Q: What does r²SCAN give for Be4ClH7 (No. 31)?
A: The average QTAIM atomic volume of Be is 2.0 Å^3, the average QTAIM atomic volume of H is 11.3 Å^3 and the average QTAIM atomic volume of Cl is 29.6 Å^3.

Task: estimate the r²SCAN result for In7Mg12Sr2 (No. 147).
Answer: average QTAIM atomic volume of Sr 22.3 Å^3, average QTAIM atomic volume of Mg 9.6 Å^3 and average QTAIM atomic volume of In 54.8 Å^3

Task: estimate the r²SCAN result for Sr3AtO7 (Cm).
Answer: average QTAIM atomic volume of Sr 17.8 Å^3, average QTAIM atomic volume of At 11.5 Å^3 and average QTAIM atomic volume of O 16.3 Å^3

Q: What does r²SCAN give for F5GeLi (No. 15)?
A: The average QTAIM atomic volume of Li is 3.2 Å^3, the average QTAIM atomic volume of Ge is 5.5 Å^3 and the average QTAIM atomic volume of F is 15.4 Å^3.